1. MoLiCs2F6 [Fm-3m, No. 225]: r2SCAN+U mean Mo spin magnetic moment including the spin polarization it induces 3 Bohr magnetons
2. Sr2AgRuO6 [R3]: r2SCAN meta-GGA mean Ag spin magnetic moment including the spin polarization it induces 0.80 Bohr magnetons, mean Ru spin magnetic moment including the spin polarization it induces 1.79 Bohr magnetons
3. PdMnCs2Br6 [Fm-3m, No. 225]: r2SCAN+U+rVV10 mean Mn spin magnetic moment including the spin polarization it induces 4.8 Bohr magnetons, mean Pd spin magnetic moment including the spin polarization it induces 1.6 Bohr magnetons
4. MoLi4Br6F [F-43m, No. 216]: r2SCAN+U+rVV10 mean Mo spin magnetic moment including the spin polarization it induces 3 Bohr magnetons